DFT results

When L12 PtNi3 is calculated with LDA, the net moment is 2.26 μB/formula unit.

When cubic LiTiPdTl in F-43m is calculated with r2SCAN, the net moment is 0.00 μB/formula unit.